Simulation summary

Within PET-MAD-S 1.6 (machine-learned potential), ScBaF₅ [P4/mmm] is found to have a C44 of 26.98 GPa, a Poisson's ratio from the Hill-averaged bulk and shear moduli of 0.303, a speed of sound (longitudinal, polycrystalline) of 5.705 km s⁻¹, a polycrystalline transverse sound velocity of 3.031 km s⁻¹ and a Debye temperature from elastic wave velocities of 430.1 K.